Computed values

Within r2SCAN, SrY4O6 (space group Cmcm, orthorhombic) is found to have a total magnetic moment of 0.00 μB/formula unit.